Simulation summary

crystal & symmetry & functional & result \\
\hline
Mo2VC & P63/mmc, hexagonal & PET-OMat-S (machine-learned potential) & lowest zone-center optical phonon frequency (negative if imaginary) -69.31 cm^-1 \\
TaVGe2Si2 & Amm2, orthorhombic & DFT (PBEsol) & lowest zone-center optical phonon frequency (negative if imaginary) 121.7 cm^-1; λ 0.253; conduction-electron mean free path at room temperature 11.48 nm \\
FeNi2Ag & R-3m & HSE06 hybrid DFT & lowest zone-center optical phonon frequency (negative if imaginary) 63.82 cm^-1 \\
Zr4AgGa & I422 & HSE06 hybrid DFT & lowest zone-center optical phonon frequency (negative if imaginary) 105.5 cm^-1 \\